DFT results

Formula & Symmetry & Functional & Remark & Net magnetic moment [μB per formula unit] \\
\hline
M′-type SmTaO$_{4}$ & - & r2SCAN & 4f moments left out & 0.00 \\
rhombohedral Rh$_{2}$Pt$_{7}$B & R3m, No. 160 & r2SCAN & - & 1.39 \\
trigonal In$_{3}$Ge$_{2}$ & P-3, No. 147 & r2SCAN & - & 0.00 \\
trigonal Li$_{4}$CaSeI$_{4}$ & P3m1, No. 156 & r2SCAN & - & 0.00 \\
orthorhombic PbHfO$_{4}$ & P2$_{1}$2$_{1}$2, No. 18 & r2SCAN & - & 0.00 \\
W2Re2S3Te5 & P3m1 & rVV10 & - & 0.32 \\
tetragonal EuSe$_{2}$ & I4/mcm, No. 140 & HSEsol & - & 7.00 \\
tetragonal Mn$_{4}$ThN$_{4}$ & I4/m, No. 87 & r²SCAN+rVV10 & - & 0.00 \\
BaBe2As2 & P-3m1 & r²SCAN+rVV10 & - & 0.00 \\
tetragonal Ba$_{4}$Sb$_{2}$Te & I-42d, No. 122 & r²SCAN+rVV10 & - & 0.00 \\
LaRhSi3 & I4mm & r2SCAN & - & 0.00 \\
rhombohedral ScCoF$_{6}$ & R-3, No. 148 & LDA & other calculations of this phase find no net moment & 4.00 \\
Bi5Ti3K & P6/mmm & r²SCAN+rVV10 & - & 0.00 \\
MnNi2Al4 & R-3m & LDA & other calculations of this phase find no net moment & 1.68 \\
Li2YS2 & P63/mmc & r²SCAN+rVV10 & the magnetic order is undecided & 0.94 \\
monoclinic PdP$_{2}$ & C2/c, No. 15 & HSE06 & - & 0.00 \\
L10 FeNi & P4/mmm & SCAN & - & 3.55 \\
PdAgCs2I5 & Amm2 & r²SCAN+rVV10 & - & 0.00 \\
rock salt RbH & Fm-3m, No. 225 & r²SCAN+rVV10 & - & 0.00 \\
tetragonal BiNbO$_{4}$ & I4$_{1}$/a, No. 88 & r²SCAN+rVV10 & - & 0.00 \\
MgZr4C3 & R-3m & r2SCAN & - & 0.00 \\
cubic V$_{2}$CrCo$_{3}$Ga$_{2}$ & Pn-3m, No. 224 & r2SCAN & - & 1.01 \\
tetragonal YNi$_{2}$Ge$_{2}$ & I4/mmm, No. 139 & r2SCAN & - & 0.00 \\
MgZn2Se3 & Imm2 & r2SCAN & - & 0.00 \\